Calculations on TaV<sub>2</sub>W<sub>3</sub> in P4/mmm with HSE03 yield a DOS within ~0.4 eV of E<sub>F</sub> of 0.733 states/eV per atom.
Calculations on Cr<sub>4</sub>AsP in P4/nmm (superlattice period 2 + 2) with LDA (remark: not the ground state) yield a DOS within ~0.4 eV of E<sub>F</sub> of 1.389 states/eV per atom, a degree of spin polarisation around E<sub>F</sub> of 28.64 %, a maximum local spin moment of 1.688 Bohr magnetons, a magnetocrystalline anisotropy energy (MAE, easy axis positive) of -0.003 meV per atom, a K<sub>u</sub> of -0.032 MJ/m³ and a m<sub>L</sub> (most magnetic element) of 0.001 Bohr magnetons.
Calculations on V<sub>2</sub>Cl<sub>3</sub>Br<sub>3</sub> in P-62m with BEEF-vdW yield a DOS within ~0.4 eV of E<sub>F</sub> of 0.568 states/eV per atom, a degree of spin polarisation around E<sub>F</sub> of 95.46 % and a maximum local spin moment of 1.903 Bohr magnetons.
Calculations on Si-site Al (AlSi) (next to 1 Fe, 7 Hf and 1 Si) in Hf<sub>2</sub>FeSi<sub>2</sub> in C2/m (substitution level 1/12) with rev-vdW-DF2 yield a DOS within ~0.4 eV of E<sub>F</sub> of 0.571 states/eV per atom.
With GGA-PBEsol, we obtain for TaW in P4/nmm a DOS within ~0.4 eV of E<sub>F</sub> of 0.684 states/eV per atom.
With optB88-vdW, we obtain for a neutral S-site vacancy (v<sub>S</sub>) (site 6 of 8) in TaWV<sub>2</sub>S<sub>8</sub> in P3m1 (simulation box of 36 atoms) a DOS within ~0.4 eV of E<sub>F</sub> of 0.466 states/eV per atom, a degree of spin polarisation around E<sub>F</sub> of -4.15 %, a total magnetization of the cell of 3.142 Bohr magnetons and a maximum local spin moment of 0.792 Bohr magnetons.
Calculations on a neutral P-site vacancy (VP) (site 1 of 3) in Nb<sub>8</sub>As<sub>3</sub>P<sub>5</sub> in Cmm2 (simulation box of 32 atoms) with HSE yield a DOS within ~0.4 eV of E<sub>F</sub> of 0.249 states/eV per atom.
With TASK, we obtain for CdCrSn in P4/nmm a DOS within ~0.4 eV of E<sub>F</sub> of 0.410 states/eV per atom and a maximum local spin moment of 4.060 Bohr magnetons.